Computed values

At the DFT (r2SCAN) level, ZnCuLaCa (#216) shows a plasma frequency of 3.86 eV, a rms Fermi velocity of 4.72 ×10⁵ m/s and a resistivity times mean free path of 16.6 ×10⁻¹⁶ Ω m².

At the DFT (r2SCAN) level, Hf6CP2 (P21/c) shows a plasma frequency of 2.24 eV, a rms Fermi velocity of 2.62 ×10⁵ m/s, a resistivity times mean free path of 27.7 ×10⁻¹⁶ Ω m², a lowest plasma frequency of 1.85 eV, a highest plasma frequency of 2.55 eV and a resistivity times mean free path along best axis of 21.3 ×10⁻¹⁶ Ω m².

At the DFT (r2SCAN) level, AlTa4GeC2 (#187) shows a plasma frequency of 4.56 eV, a rms Fermi velocity of 6.03 ×10⁵ m/s, a resistivity times mean free path of 15.4 ×10⁻¹⁶ Ω m², a lowest plasma frequency of 2.07 eV, a highest plasma frequency of 5.39 eV and a resistivity times mean free path along best axis of 11.2 ×10⁻¹⁶ Ω m².

According to DFT (r2SCAN), Sn2Hf5 (#63) has a plasma frequency of 2.91 eV, a rms Fermi velocity of 3.62 ×10⁵ m/s, a resistivity times mean free path of 21.9 ×10⁻¹⁶ Ω m², a lowest plasma frequency of 1.48 eV, a highest plasma frequency of 3.50 eV and a resistivity times mean free path along best axis of 15.2 ×10⁻¹⁶ Ω m².